Computed values

formula; symmetry; theory; result
orthorhombic F48Mo7Te; Immm, #71; HSE06+D3; "cell volume V (Z = 2) 2010 Å³; volume per atom 17.95 Å³"
tetragonal AgAlPd2; P4/mmm, #123; PET-OMat-S (machine-learned potential); cell volume (Z = 1) 61.95 Å³
B2 AlRu; Pm-3m, #221; GGA-PBEsol; cell volume (Z = 1) 26.36 Å³
rhombohedral Cl6Cs2GeSn; R3m, #160; HSEsol; conventional cell volume (hexagonal axes, 30 atoms) 983.4 Å³
trigonal Li3O2Zr4; P-3m1, #164; r²SCAN; "volume of the conventional unit cell 159.5 Å³; number of atoms in the cell 9"
tetragonal Ag2PtY3; P4/mmm, #123; HISS; unit cell volume (6 atoms) 139.2 Å³
orthorhombic Ge3Si; Cmcm, #63; GGA-PBEsol; "volume of the unit cell 356.5 Å³; number of atoms in the cell 16; volume per atom 22.28 Å³"
monoclinic IrLa2O6Ti; P21/c, #14; r²SCAN; "conventional cell volume 252.4 Å³; number of formula units Z 2; volume per atom 12.62 Å³"
orthorhombic Ag4NiPa; Cmcm, #63; r²SCAN; unit-cell volume (Z = 24) 2539 Å³
cubic Rb3Sb; Fm-3m, #225; GGA-PBE; "volume of the conventional unit cell 722.5 Å³; number of formula units Z 4"
monoclinic Be4C2NSc; P21/m, #11; r²SCAN; "conventional cell volume 126.9 Å³; number of atoms in the cell 16"
monoclinic S7Sc5; C2/m, #12; r²SCAN; "unit cell volume 463.0 Å³; number of formula units Z 2"
hexagonal Se2Te2TiW; P-6m2, #187; r2SCAN+D3(BJ); "volume of the conventional unit cell (6 atoms) 141.6 Å³; volume per atom 23.59 Å³"
monoclinic Mg3PbSe2Te2; Pm, #6; GGA-PBE; "unit cell volume 530.2 Å³; number of atoms in the cell 16"
Hf3TiO8; Amm2; PET-OMat-S (machine-learned potential); "unit cell volume 264.4 Å³; number of formula units Z 2"
wurtzite LaN; P63mc; r²SCAN; volume of the conventional unit cell (Z = 2) 87.68 Å³
orthorhombic In2La; Imma, #74; AM05; "unit cell volume 328.1 Å³; number of formula units Z 4; volume per atom 27.34 Å³"
orthorhombic CuFS2; C2221, #20; GGA-PBEsol; "cell volume V 243.8 Å³; number of atoms in the cell 16"
K2SnS3; Cmcm; r2SCAN+rVV10; unit cell volume (Z = 4) 687.1 Å³
YIrIn5; P4/mmm; r²SCAN; unit cell volume (7 atoms) 160.5 Å³
hexagonal I3Ru; P63/mcm, #193; r2SCAN+D3(BJ); "volume of the unit cell 260.7 Å³; number of formula units Z 2"
Pt12Si5; P4/n; r²SCAN; "conventional cell volume 1008 Å³; number of atoms in the cell 68"
hexagonal Ba4Eu4O15PtZn3; P63mc, #186; r²SCAN; unit cell volume (54 atoms) 791.6 Å³
tetragonal AuPd2Pt; P4/mmm, #123; LDA; "unit cell volume 59.50 Å³; number of formula units Z 1; volume per atom 14.88 Å³"
1T-MoTe2; -; vdW-DF3-opt2; "unit cell volume 75.87 Å³; number of atoms in the cell 3"
tetragonal Ge6Si5Ta; P-4m2, #115; GGA-PBEsol; unit cell volume (12 atoms) 264.4 Å³
chalcopyrite P2SnZn; I-42d, #122; PET-OMAD-S+D3(BJ) (machine-learned potential); unit cell volume (Z = 4) 345.8 Å³
tetragonal Nb2O5; I4/mmm, #139; r2SCAN+rVV10; "unit cell volume 262.7 Å³; number of atoms in the cell 14"
cubic AgPtRuTa; F-43m, #216; AM05; conventional cell volume (16 atoms) 246.8 Å³
tetragonal NPdSr; P42/mmc, #131; r2SCAN+rVV10; "unit cell volume (6 atoms) 110.9 Å³; volume per atom 18.49 Å³"
hexagonal O3W; P6/mmm, #191; PBE+U; "volume of the unit cell 184.6 Å³; number of atoms in the cell 12"
monoclinic Ba3Hf2MoO9; C2/m, #12; r2SCAN+U; "volume of the unit cell 428.4 Å³; number of formula units Z 2; volume per atom 14.28 Å³"